First-principles data

r2SCAN+rVV10 predicts that Cs$_2$OsP$_2$ [Ibam] has an interband contribution to ε$_2$ at 0.5 eV of 2.8, an interband contribution to ε$_2$ at 0.75 eV of 1.4, an interband contribution to ε$_2$ at 1 eV of 1.7, an interband contribution to ε$_2$ at 1.25 eV of 1.7, an interband contribution to ε$_2$ at 1.5 eV of 2.0 and an interband contribution to ε$_2$ at 2 eV of 1.9.

r2SCAN predicts that Li$_2$Se$_4$SnZr [P2/m] has an interband contribution to ε$_2$ at 3 eV of 7.3 and an interband contribution to ε$_2$ at 5 eV of 13.